Computed values

Formula	Space group	Method	Result
Sc4Th	Cmmm, #65	r2SCAN meta-GGA	unit cell volume 261.0 Å³; number of atoms in the cell 10
BiGdS3	Cm, #8	MACE-MPA-0 (machine-learned potential)	unit cell volume (20 atoms) 605.4 Å³
FeB-type TiSi	Pnma	DFT (PBE)	unit cell volume (Z = 4) 119.6 Å³
Si2Te2I	P-1, #2	r2SCAN+rVV10	cell volume V (Z = 2) 354.9 Å³
Pd2NiTi5Si8	Pm, #6	DFT (PBEsol)	unit-cell volume 225.9 Å³; number of atoms in the cell 16
YPt2Zn3	Imm2	DFT (PBEsol)	unit-cell volume 196.8 Å³; number of atoms in the cell 12
CaCu2GaAl	I-4m2	r2SCAN+SOC	volume of the unit cell (Z = 2) 175.3 Å³; volume per atom 17.53 Å³
Pd3Nb3Ti3ZrHf2	Cmm2, #35	DFT (PBEsol)	cell volume V (Z = 2) 413.7 Å³
MnMgLa2O6	R-3, #148	r2SCAN meta-GGA	unit cell volume (hexagonal axes) 349.2 Å³; number of formula units Z 3
Mn3As	Cmcm, #63	r2SCAN meta-GGA	unit cell volume 244.5 Å³; number of formula units Z 4; volume per atom 15.28 Å³
ordered CdGeAs0.5P1.5	C2, #5	r2SCAN meta-GGA	cell volume V (16 atoms) 370.0 Å³; volume per atom 23.12 Å³
stannite Cu2CdSiTe4	I-42m	SevenNet-0+D3(BJ) (machine-learned potential)	unit cell volume 434.7 Å³; number of atoms in the cell 16
silver (Ag)	-	DFT (PBE)	conventional cell volume (4 atoms) 71.27 Å³
InZnBa3	Cmcm, #63	r2SCAN meta-GGA	unit-cell volume (20 atoms) 851.6 Å³
KP2N3F2	Pmn21	r2SCAN meta-GGA	volume of the conventional unit cell 211.7 Å³; number of atoms in the cell 16; volume per atom 13.23 Å³
ZrHf3N4	Cmmm, #65	DFT-LDA	unit cell volume 179.9 Å³; number of formula units Z 2; volume per atom 11.24 Å³
copper aluminate spinel	-	BEEF-vdW	unit cell volume (Z = 8) 548.8 Å³
HfTi7N8	Fm-3m	r2SCAN+rVV10	unit cell volume 622.1 Å³; number of formula units Z 4
NbTa2W3	P-3m1	DFT (PBEsol)	unit cell volume (Z = 1) 98.85 Å³; volume per atom 16.48 Å³
Ti2MgSrN4	P4mm, #99	HSE06 hybrid DFT	cell volume V (Z = 1) 106.7 Å³
Sn2Cu3Ni3	Pmm2, #25	r2SCAN meta-GGA	volume of the unit cell (8 atoms) 105.7 Å³; volume per atom 13.21 Å³
Au2ScLuO6	P2/m, #10	DFT (PBEsol)	cell volume V 133.0 Å³; number of atoms in the cell 10
ordered Mg0.6Zn0.4O	I4/mmm, #139	PET-MAD-S 1.6+D3(BJ) (machine-learned potential)	unit-cell volume 186.6 Å³; number of atoms in the cell 20
Mo2Zr2CN3	Imm2, #44	r2SCAN meta-GGA	unit-cell volume 182.9 Å³; number of formula units Z 2; volume per atom 11.43 Å³